Calculated properties

According to HSE06+SOC, the AlAs/AlAs1−xSbx (x = 0.75) heterojunction, strained to AlAs0.625Sb0.375 (001) has an Ec(AlAs0.25Sb0.75) - Ec(AlAs) of 0.246 eV, an Ev(AlAs) - Ev(AlAs0.25Sb0.75) of -0.726 eV, a calculated band gap Eg of AlAs of 1.69 eV and a calculated band gap Eg of AlAs0.25Sb0.75 of 1.21 eV.

According to DFT (r2SCAN), Cm2H4Se in R-3m, rhombohedral has a ΔE_hull of 0.0 meV/atom, an E_coh per atom of 3.80 eV per atom, a crystal density of 10.15 g/cc, a net magnetisation of 0.00 μB per formula unit and a formation enthalpy with spin-orbit coupling of -1.019 eV per atom.